compound  symmetry  method  remark  result  expt.
RaAu2Br6  Immm  GGA-PBEsol  -  theoretical density 6.568 g/cm^3; mean nearest-neighbour distance 2.611 Å; a 5.484 Å; length of lattice vector b 6.143 Å; c 16.50 Å; average first-shell bond length around the Br site 2.603 Å  -
CuGe3Si  P-3m1  SCAN  -  theoretical density 5.21 g/cm^3; density of states at the Fermi level 0.09 per eV per atom  -
LaPd2As  Pnma  r²SCAN  -  theoretical density 8.77 g/cm^3; decomposition energy ΔEd (compound minus competing phases) 79 meV atom⁻¹; cohesion energy 4.76 eV/atom; density of states at the Fermi level 0.06 per eV per atom  -
Cu2HgZnBr6  C2  r²SCAN+rVV10  -  theoretical density 5.44 g/cm^3; cohesion energy 2.53 eV/atom  -
UCoSb2  P4/nmm  GGA-PBEsol  not the ground state  theoretical density 11.08 g/cm^3; mean nearest-neighbour distance 2.778 Å; a 4.278 Å; c 8.853 Å; average of the 12 shortest interatomic distances from the Co site 2.843 Å  -
Ti3Mn3O  Fd-3m  r²SCAN  -  theoretical density 6.05 g/cm^3; cohesion energy 4.70 eV/atom; density of states at the Fermi level 0.71 per eV per atom  -
MgZn4Se5  P3m1  r²SCAN  -  theoretical density 4.82 g/cm^3; decomposition energy ΔEd (compound minus competing phases) 14 meV atom⁻¹; cohesion energy 2.99 eV/atom  -
a-SiO2–MgO–Li2O (52.6 mol% SiO2, 42.1 mol% MgO, 5.3 mol% Li2O)  -  r²SCAN+rVV10  a learned potential made the glass  density (d) 2.610 g/cm^3; tensile modulus 80.907 GPa; average cation CN 4.275; average bond distance 1.832 Å; energy of formation from the elements -2.946 eV/atom  -
CsCl-type LiAg  -  r²SCAN  -  theoretical density 6.14 g/cm^3; decomposition energy ΔEd (compound minus competing phases) 11 meV atom⁻¹; cohesion energy 2.38 eV/atom; density of states at the Fermi level 0.28 per eV per atom  density = 5.99 g/cm³ (CsCl type)
amorphous Si15Sb9Te76  -  r²SCAN+rVV10  a learned potential made the glass  density (d) 5.123 g/cm^3; tensile modulus 17.397 GPa; mean coordination 2.497; average bond distance 2.701 Å; energy of formation from the elements 0.045 eV/atom  -
Si0.87Ti0.08Ta0.05OxNy glass (N/(N+O) = 0.06)  -  a learned potential  -  mass per unit volume 2.547 g/cm^3; atomic density (N) 66.448 atoms/nm³; average cation coordination 4.059  -
Sc2FeRhGa4  Amm2  r²SCAN  -  theoretical density 6.72 g/cm^3  -